DFT results

crystal & space group & method & remark & highest Γ-point phonon frequency [cm⁻¹] \\
\hline
lanthanum metaphosphate (LaP$_{3}$O$_{9}$) & Cc & r2SCAN meta-GGA & without LO-TO splitting & 1306 \\